{"formula": "BaCaMgWN4", "sg": "Pca2_1", "case": "temperature: 300", "xc": "Boltzmann equation in PET-MAD, on a structure that the potential relaxed and DFT didn't", "average lattice thermal conductivity at room temperature from the Boltzmann transport equation with a machine-learned potential [W m⁻¹ K⁻¹]": 1.78, "average isotopically pure lattice thermal conductivity at room temperature (BTE, machine-learning potential) [W m⁻¹ K⁻¹]": 1.78, "phonon ⟨Γ/ω⟩ at room temperature (MLIP, BTE) [%]": 2.56, "MLIP-BTE fraction of phonon thermal conductivity arising from intermode tunneling at room temperature [%]": 23.41, "proportion of heat-carrying phonon scattering due to 4-phonon interactions at room temperature (Peierls-Boltzmann equation, machine-learning force field) [%]": 7.7, "Λ at κ_cum/κ_L = 0.5 (MLP-based phonon BTE, 300 K) [nm]": 37.8}
{"formula": "TlHgO", "sg": "C2/m", "case": "temperature: 300", "xc": "Boltzmann equation in PET-OMat, on a structure that the potential relaxed and DFT didn't", "average lattice thermal conductivity at room temperature from the Boltzmann transport equation with a machine-learned potential [W m⁻¹ K⁻¹]": 1.21, "highest principal lattice thermal conductivity at room temperature from the Peierls–Boltzmann equation with a machine-learned force field [W m⁻¹ K⁻¹]": 2.50, "lowest principal lattice thermal conductivity (LTC) at room temperature from a phonon BTE calculation with a machine learning potential (MLP) [W m⁻¹ K⁻¹]": 0.25, "lattice thermal conductivity anisotropy ratio κ_max/κ_min at room temperature (BTE, machine-learned potential)": 9.98, "average isotopically pure lattice thermal conductivity at room temperature (BTE, machine-learning potential) [W m⁻¹ K⁻¹]": 1.21, "phonon ⟨Γ/ω⟩ at room temperature (MLIP, BTE) [%]": 4.30}